DFT results

[r2SCAN+U] In2CeNaBr6 in R3, #146: site moments (Ce) = 1.01 μB
[DFT (r2SCAN)] NiAgSe2 in R-3m, #166: site moments (Ni) = 0.91 μB
[DFT (r2SCAN)] Sc2CuSi in P21/m: site moments (Cu) = 0.03 μB
[DFT (r2SCAN)] Ni8PdPt6 in C2/m: site moments (Pd) = 0.25 μB
[r2SCAN+rVV10] MnRb6P4 in P63mc, #186: site moments (Mn) = 2.20 μB
[r2SCAN+U] Y2FeCrO6 in P21/c: site moments (Fe) = 3.97 μB, site moments (Cr) = -2.33 μB
[r2SCAN+U] UNa3I2Cl6 in C2/m, #12: site moments (U) = 1.17 μB
[DFT (r2SCAN)] Mn2NiPt5 in Pbam: site moments (Mn) = 3.97 μB, site moments (Ni) = 1.00 μB
[r2SCAN+U+rVV10] MnNa2RbCl6 in P1, #1: site moments (Mn) = 3.81 μB
[r2SCAN+U+rVV10] TiSr2KCl8 in P2/m, #10: site moments (Ti) = 0.84 μB
[r2SCAN+U] Am4Mn3NiO12 in P-1, #2: site moments (Ni) = -1.64 μB
[DFT (r2SCAN)] Ni8Au in I4/mmm: site moments (Au) = 0.06 μB
[r2SCAN+U] MnZnMg30O32 in P4/mmm, #123: site moments (Mn) = 4.20 μB
[r2SCAN+rVV10] CuBa2Cl6 in P21/c, #14: site moments (Cu) = 0.58 μB
[r2SCAN+U] Co4YbBaO7 in Cc, #9: site moments (Yb) = 0.91 μB
[DFT (r2SCAN)] Ti2CrNiIr2Al2 in P-4m2: site moments (Ti) = -0.28 μB, site moments (Cr) = 2.18 μB, site moments (Ni) = -0.61 μB
[r2SCAN+rVV10] PaSiBr in R-3m, #166: site moments (Pa) = 0.82 μB
[DFT (r2SCAN)] Mn3Ni in P63/mmc: site moments (Ni) = 0.32 μB